{"formula": "Ta5Rh", "sg": "#65", "xc": "r²SCAN", "density of states at the Fermi level with spin-orbit coupling [per eV per atom]": 0.65, "cohesion energy calculated with SO coupling [eV per atom]": 7.36}
{"formula": "CuAg12Au5", "sg": "C2/m", "xc": "r²SCAN", "density of states at the Fermi level with spin-orbit coupling [per eV per atom]": 0.23}
{"formula": "RuRh2Pt", "sg": "#123", "xc": "r²SCAN", "density of states at the Fermi level with spin-orbit coupling [per eV per atom]": 0.97, "cohesion energy calculated with SO coupling [eV per atom]": 5.48}
{"formula": "Y2Ta4Ga3N3", "sg": "C2/c", "xc": "r²SCAN", "density of states at the Fermi level with spin-orbit coupling [per eV per atom]": 0.31}
{"formula": "Mg4Ga2Sn3", "sg": "P-1", "xc": "r²SCAN", "density of states at the Fermi level with spin-orbit coupling [per eV per atom]": 0.33}
{"formula": "Rb2PuBr4", "sg": "#12", "xc": "r2SCAN+rVV10", "density of states at the Fermi level with spin-orbit coupling [per eV per atom]": 0.11}
{"formula": "Tl4Y3PaTe8", "sg": "#166", "xc": "r2SCAN+rVV10", "density of states at the Fermi level with spin-orbit coupling [per eV per atom]": 0.22}
{"formula": "Ti2TaAuC", "sg": "#123", "xc": "r²SCAN", "density of states at the Fermi level with spin-orbit coupling [per eV per atom]": 0.76}
{"formula": "SrMgAu", "sg": "#189", "xc": "r²SCAN", "density of states at the Fermi level with spin-orbit coupling [per eV per atom]": 0.63}
{"formula": "Sr2PtZn7", "sg": "#115", "xc": "r²SCAN", "density of states at the Fermi level with spin-orbit coupling [per eV per atom]": 0.45}
{"formula": "MgPt9Sb2", "sg": "P4/mmm", "xc": "r²SCAN", "density of states at the Fermi level with spin-orbit coupling [per eV per atom]": 0.42}
{"formula": "Y2AgAu", "sg": "P4/mmm", "xc": "r²SCAN", "density of states at the Fermi level with spin-orbit coupling [per eV per atom]": 0.53}